crystal & symmetry & functional & result & measured \\
\hline
NbSe3 & P21/m & r²SCAN+rVV10 & energy above hull (E$_{hull}$) 29 meV per atom; cohesive energy of the solid 4.49 eV/atom; DOS at the Fermi level 0.29 per eV per atom; unenhanced Sommerfeld coefficient γ 2.76 mJ/(mol K²); ρ$_{calc}$ 6.41 g/cc & NbSe3 (monoclinic, Pm): density 6.406 g/cm³ \\
MnRhPtGa & I-4m2, tetragonal & r2SCAN & energy above hull (E$_{hull}$) 32 meV per atom; cohesive energy of the solid 5.01 eV/atom; DOS at the Fermi level 0.16 per eV per atom; unenhanced Sommerfeld coefficient γ 1.52 mJ/(mol K²); ρ$_{calc}$ 12.41 g/cc; spin-orbit-corrected formation energy per atom -0.700 eV/atom & - \\
Ti$_6$CuSn$_2$ & P-62m, hexagonal & r2SCAN & energy above hull (E$_{hull}$) 73 meV per atom; cohesive energy of the solid 4.52 eV/atom; DOS at the Fermi level 0.61 per eV per atom; unenhanced Sommerfeld coefficient γ 13.05 mJ/(mol K²); ρ$_{calc}$ 6.08 g/cc; spin-orbit-corrected formation energy per atom -0.244 eV/atom & - \\
Na$_2$Ag$_2$PuTe$_4$ & C2/m, monoclinic & r²SCAN+rVV10 & energy above hull (E$_{hull}$) 18 meV per atom; cohesive energy of the solid 3.30 eV/atom; DOS at the Fermi level 0.30 per eV per atom; unenhanced Sommerfeld coefficient γ 6.48 mJ/(mol K²); ρ$_{calc}$ 6.64 g/cc; spin-orbit-corrected formation energy per atom -0.820 eV/atom & - \\
LaPdCuGa & R3m & r2SCAN & energy above hull (E$_{hull}$) 75 meV per atom; cohesive energy of the solid 4.29 eV/atom; DOS at the Fermi level 0.62 per eV per atom; unenhanced Sommerfeld coefficient γ 5.84 mJ/(mol K²); ρ$_{calc}$ 7.75 g/cc & - \\
La3MgP2N6 & P-3m1 & r2SCAN & energy above hull (E$_{hull}$) 56 meV per atom; cohesive energy of the solid 5.38 eV/atom; DOS at the Fermi level 0.21 per eV per atom; unenhanced Sommerfeld coefficient γ 6.0 mJ/(mol K²); ρ$_{calc}$ 5.62 g/cc & - \\
CaSc$_2$Cu$_4$Si$_4$ & Immm, orthorhombic & r2SCAN & energy above hull (E$_{hull}$) 6 meV per atom; cohesive energy of the solid 4.61 eV/atom; DOS at the Fermi level 0.28 per eV per atom; unenhanced Sommerfeld coefficient γ 7.4 mJ/(mol K²); ρ$_{calc}$ 4.80 g/cc & - \\
MnPd$_{15}$Au$_4$ & P4/mmm, tetragonal & r2SCAN & energy above hull (E$_{hull}$) 0.0 meV per atom; cohesive energy of the solid 4.05 eV/atom; DOS at the Fermi level 0.93 per eV per atom; unenhanced Sommerfeld coefficient γ 43.8 mJ/(mol K²); ρ$_{calc}$ 13.14 g/cc; spin-orbit-corrected formation energy per atom -0.130 eV/atom & - \\
LaZrGa$_3$ & Cmcm, orthorhombic & r2SCAN & energy above hull (E$_{hull}$) 89 meV per atom; cohesive energy of the solid 4.32 eV/atom; DOS at the Fermi level 0.47 per eV per atom; unenhanced Sommerfeld coefficient γ 5.50 mJ/(mol K²); ρ$_{calc}$ 6.66 g/cc & - \\
BaMgPdGe$_2$ & I-4m2, tetragonal & r2SCAN & energy above hull (E$_{hull}$) 63 meV per atom; cohesive energy of the solid 3.72 eV/atom; DOS at the Fermi level 0.38 per eV per atom; unenhanced Sommerfeld coefficient γ 4.45 mJ/(mol K²); ρ$_{calc}$ 6.12 g/cc & - \\
MgAu$_2$ZnGa & P3m1, trigonal & r2SCAN & energy above hull (E$_{hull}$) 7 meV per atom; cohesive energy of the solid 2.94 eV/atom; DOS at the Fermi level 0.22 per eV per atom; unenhanced Sommerfeld coefficient γ 2.60 mJ/(mol K²); ρ$_{calc}$ 10.1 g/cc; spin-orbit-corrected formation energy per atom -0.384 eV/atom & - \\
V$_5$Mn$_4$Ga & P4/mmm, tetragonal & r2SCAN & energy above hull (E$_{hull}$) 48 meV per atom; cohesive energy of the solid 4.12 eV/atom; DOS at the Fermi level 0.73 per eV per atom; unenhanced Sommerfeld coefficient γ 17.1 mJ/(mol K²); ρ$_{calc}$ 6.62 g/cc & - \\
Ni$_2$HfSe$_3$ & P2$_1$/m, monoclinic & r²SCAN+rVV10 & energy above hull (E$_{hull}$) 112 meV per atom; cohesive energy of the solid 4.89 eV/atom; DOS at the Fermi level 0.52 per eV per atom; unenhanced Sommerfeld coefficient γ 7.32 mJ/(mol K²); ρ$_{calc}$ 7.26 g/cc; spin-orbit-corrected formation energy per atom -0.782 eV/atom & - \\
Sc$_3$MgAl$_2$ & P4/mmm, tetragonal & r2SCAN & energy above hull (E$_{hull}$) 30 meV per atom; cohesive energy of the solid 3.84 eV/atom; DOS at the Fermi level 0.59 per eV per atom; unenhanced Sommerfeld coefficient γ 8.34 mJ/(mol K²); ρ$_{calc}$ 2.89 g/cc & - \\
Ti$_5$CoGa$_4$ & P4/mmm, tetragonal & r2SCAN & energy above hull (E$_{hull}$) 49 meV per atom; cohesive energy of the solid 4.42 eV/atom; DOS at the Fermi level 0.62 per eV per atom; unenhanced Sommerfeld coefficient γ 14.5 mJ/(mol K²); ρ$_{calc}$ 6.38 g/cc & - \\
LaRh$_4$Bi$_{12}$ & Im-3, cubic & r²SCAN+rVV10 & energy above hull (E$_{hull}$) 34 meV per atom; cohesive energy of the solid 3.70 eV/atom; DOS at the Fermi level 0.56 per eV per atom; unenhanced Sommerfeld coefficient γ 22.4 mJ/(mol K²); ρ$_{calc}$ 11 g/cc; spin-orbit-corrected formation energy per atom -0.237 eV/atom & - \\